Crystal & Space group & Method & Mean Bader charge (Ba) [e] & Mean Bader charge (La) [e] & Mean Bader charge (Ru) [e] \\
\hline
monoclinic BaLa$_{3}$Ru & #12 & DFT-r2SCAN & 0.59 & 0.46 & -1.98 \\